Calculated properties

MnZnMg6O8 (P4/mmm, no. 123) by r2SCAN+U → electron density-of-states effective mass 0.36 mₑ, effective conduction band density of states (300 K) 5.5e+18 cm^-3, energy offset of the next same-spin conduction band 2.12 eV, mh* 2.5 mₑ, density of states effective mass of holes 6.6 mₑ, valence-band effective DOS at 300 K 4.3e+20 cm^-3
Bi3Sr10Sb3 (P-62m, no. 189) by r2SCAN+rVV10 → magnetic moment per atom 0.12 Bohr magnetons per atom
I-4 ZnGa2Se4(001) on P-421m BaTe3(001) by r2SCAN+rVV10 → shortest interatomic distance across the interface 2.57 Å, interface dipole potential 0.33 eV
GaZn3Ca3 (C2/m, no. 12) by DFT (r2SCAN) → spectral extent of optical hyperbolicity 0.00 eV, mean imaginary dielectric constant ε₂ due to interband transitions at wavelengths of 800 to 2500 nm 37
Zr6HfN7 (R-3m, no. 166), at 12 GPa by DFT (r2SCAN) → calculated E_gap 0.00 eV
Sn2P (Cmcm, no. 63) by DFT (r2SCAN) → nearest-neighbour Sn–P distance 2.72 Å
CuCdAlTe3 (Cm) by r2SCAN+rVV10 → highest principal lattice thermal conductivity (LTC) at 300 K from an r2SCAN phonon BTE calculation 6.36 W/mK
AlIn2BSb4 (Amm2, no. 38) by PET-OMAD-S (machine-learned potential) → lowest ω_opt(Γ) (< 0 if imaginary) 35.63 1/cm
SrMg8Ga4 (I4/mmm) by DFT (r2SCAN) → magnitude of CQ(Ga) 15.6 MHz, highest zero-field quadrupole resonance frequency of the Ga nuclei 8.17 MHz
NbAl3 (P4/mmm) by DFT (PBEsol) → cell volume per atom 16.4 Å3/atom
La6Mg23P (Fm-3m), neutral La vacancy, La-rich by DFT (r2SCAN) → defect formation energy (no ionic relaxation) 3.02 eV
gadolinium indate (Pnma, no. 62), neutral point defect V_Gd, 40-atom cell by DFT (PBEsol) → mean radial shift ⟨Δr⟩ of the defect's first neighbours (negative if inward) 0.278 Å, maximum host-atom displacement Δr_max 0.442 Å
ScInTe3 (Cmc21) by r2SCAN+rVV10 shifted to the HSE06 gap → calculated onset energy in excess of the band gap Eg 0.53 eV, optical absorption edge at 10 μm⁻¹ (direct transitions only) 2.12 eV, coefficient of direct absorption for 589 nm light 9.8 per μm, limiting efficiency of a 0.5-micrometre-thick solar cell based on the direct absorption spectrum 19.6 %
MgAg2F4 (Cmmm, no. 65) by GW (G₀W₀@r2SCAN) → calculated direct band gap 4.53 eV, VBM quasiparticle weight Z 0.77, quasiparticle weight at the conduction band minimum 0.85, calculated band gap including spin-orbit coupling 4.06 eV, calculated smallest direct gap including spin–orbit coupling (SOC) 4.46 eV
Zr2Co2Ag (P4/mbm) by DFT (r2SCAN) → mean Zr Bader volume 14.3 Å³, mean Co Bader volume 16.8 Å³, mean Ag Bader volume 21.4 Å³
Ni5Pd4PtFe2 (Pm, no. 6), +2.25% biaxial strain in the (001) plane, other dimensions held by DFT (PBEsol) → magnetic moment per atom 0.91 Bohr magnetons per atom
Ta2C(0001) (P-3m1) on a CuGaSe2(101) (I-42d) substrate by r2SCAN+rVV10 → shortest interatomic distance across the interface 2.55 Å, interface dipole potential -0.0819 eV
corundum-type In2O3 (R-3c), at 600 K by DFT (r2SCAN) → median MFP of heat-carrying phonons 44 nm, median speed of heat-carrying phonons 3.0 km/s, median lifetime of heat-carrying phonons 12 ps
HfAgCl6 (C2/m, no. 12) by r2SCAN+rVV10 → E_form -1.51 eV atom⁻¹
benitoite-type TlGe3TaO9 by DFT (r2SCAN) → single-crystal elastic constant C11 120 GPa, single-crystal elastic constant C12 30.3 GPa, single-crystal elastic constant C13 58.1 GPa, single-crystal elastic constant C33 173 GPa, single-crystal elastic constant C44 29.0 GPa
CuAlCOCl4 (P-1), +0.5% uniaxial strain along [100] by PET-OMat-S+D3(BJ) (machine-learned potential) → lowest ω_opt(Γ) (< 0 if imaginary) 35.14 1/cm
Pu2US5 (Pnma, no. 62) by DFT (r2SCAN) → magnitude of the U spin magnetic moment with spin-orbit coupling 1.70 μ_B, magnitude of the Pu spin magnetic moment with spin-orbit coupling 4.63 μ_B, total spin moment M_spin with spin–orbit coupling (SOC) 11.59 μB per formula unit
ferroaxinite (Al2FeCa2HSi4BO16) by r2SCAN+U → bulk modulus B 123 GPa
Rh6CoNiAl8 (I4/mmm), +3% biaxial strain in the (001) plane, other dimensions held by DFT (r2SCAN) → density of states within about 0.4 eV of the Fermi energy 0.385 states/eV per atom, E(ε) − E(0) 31.80 meV per atom, mean biaxial stress (tension positive) 12.35 GPa